Within r²SCAN, Zr$_{2}$ScC$_{2}$ [Immm] is found to have a stiffness coefficient c$_{11}$ of 302 GPa, a stiffness coefficient c$_{12}$ of 61.9 GPa, a stiffness coefficient c$_{13}$ of 65.5 GPa, a stiffness coefficient c$_{22}$ of 374 GPa, a stiffness coefficient c$_{23}$ of 48.1 GPa and a stiffness coefficient c$_{33}$ of 260 GPa.
Within r²SCAN, MoV [Cmmm] is found to have a stiffness coefficient c$_{11}$ of 403 GPa, a stiffness coefficient c$_{12}$ of 154 GPa, a stiffness coefficient c$_{13}$ of 156 GPa, a stiffness coefficient c$_{22}$ of 323 GPa, a stiffness coefficient c$_{23}$ of 210 GPa and a stiffness coefficient c$_{33}$ of 344 GPa.
Pd$_{5}$Mg [Cmmm] was studied in r²SCAN, where its stiffness coefficient c$_{44}$ equals 76.2 GPa, its stiffness coefficient c$_{55}$ equals 80.8 GPa and its stiffness coefficient c$_{66}$ equals 78.3 GPa.
Within r²SCAN, Ir$_{2}$Mg$_{2}$La [I4/mmm] is found to have a stiffness coefficient c$_{11}$ of 144 GPa, a stiffness coefficient c$_{12}$ of 47.3 GPa, a stiffness coefficient c$_{13}$ of 81.0 GPa, a stiffness coefficient c$_{33}$ of 166 GPa, a stiffness coefficient c$_{44}$ of 7.6 GPa and a stiffness coefficient c$_{66}$ of 35.6 GPa.